First-principles data

Compound; Space group; System; Method; Electron work function [eV]
Pd₂Pt₈Rh; C2/m, #12; (001) slab, 11.9 Å film; PBEsol; 5.2
InNi₄Y; F4̄3m, #216; (111) slab, top layer a half layer of In, then 3 Ni; r2SCAN; 4.3